Computed values

## AgTlI2 (I4/mcm)
r2SCAN+rVV10 results
unit cell volume: 526.7 Å³
number of formula units Z: 4

## Pd4RhCa5 (P4/mmm)
PBEsol results
unit cell volume: 203.6 Å³
number of atoms in the cell: 10

## SnGe3Se2Te2 (R3m)
r2SCAN+rVV10 results
unit cell volume (hexagonal axes): 628.0 Å³
number of formula units Z: 3

## MnCd6Te7 (R3m)
r2SCAN results
unit cell volume (hexagonal axes, 42 atoms): 1464 Å³
volume per atom: 34.86 Å³

## Ac2GeAt2 (R-3m)
r2SCAN+rVV10 results
unit cell volume (hexagonal axes, Z = 3): 639.3 Å³

## PdSr2Sb2 (C2/m)
r2SCAN+rVV10 results
unit cell volume (Z = 4): 585.4 Å³

## Al2GaInO6 (R3)
PBEsol results
unit cell volume (hexagonal axes): 291.3 Å³
number of formula units Z: 3
volume per atom: 9.710 Å³

## RuBiO3 (R3c)
PBE results
unit cell volume (hexagonal axes): 370.5 Å³
number of atoms in the cell: 30

## Fe3Al8 (C2/c)
r2SCAN results
unit cell volume: 596.2 Å³
number of atoms in the cell: 44
volume per atom: 13.55 Å³

## Bi3InCu2 (Amm2)
PBEsol results
unit cell volume (12 atoms): 281.8 Å³

## CuLa2 (Cmcm)
r2SCAN results
unit cell volume: 361.1 Å³
number of formula units Z: 4

## Zn2SSe (R-3m)
PBEsol results
unit cell volume (hexagonal axes): 408.6 Å³
number of formula units Z: 6